DFT results

crystal & symmetry & theory & calculated band gap by G0W0, before the exciton [eV] \\
\hline
BaTeO$_{3}$ & P2$_{1}$/m & G0W0 from r2SCAN, before the exciton & 4.87 \\
Th$_{5}$SnO$_{12}$ & Pca2$_{1}$ & G0W0 from r2SCAN, before the exciton & 4.42 \\
Bi$_{2}$Mg$_{4}$O$_{9}$ & P$\bar{3}$c1 & G0W0 from r2SCAN, before the exciton & 3.58 \\
CdAlSbS & R3m & G0W0 from r2SCAN, before the exciton & 1.31 \\